Simulation summary

We ran r2SCAN+rVV10 on CdBiSb(010) in P1 and found that its surface formation energy is 0.42 J/m^2.